Calculated properties

Crystal  Symmetry  System  Method  Δμ_tot [Bohr magnetons]
rhombohedral Ca2Hf7O16  R-3, no. 148  neutral Ca vacancy (V_Ca), Ca-rich conditions  r²SCAN  0.0
pyrochlore O7V2Y2  -  neutral O vacancy (Vac_O), 48f site at (0.42, 0.12, 0.12), O-rich conditions  r2SCAN+U  2
monoclinic BaS2Sn  P2_1/c, no. 14  neutral Ba vacancy (V_Ba), Ba-rich conditions  r2SCAN+rVV10  0.0
cubic CaFe3O12Ti4  Im-3, no. 204  neutral Ti vacancy (V_Ti), Ti-rich conditions  r2SCAN+U  4
tetragonal Mg7NiO8  P4/mmm, no. 123  neutral Ni vacancy (V_Ni), Ni-rich conditions  r2SCAN+U  0.0
paradamite (AsHO5Zn2)  -  neutral Zn vacancy (V_Zn), Wyckoff 2i, x = 0.39, y = 0.75, z = 1.0, zinc-rich growth  r²SCAN  0.0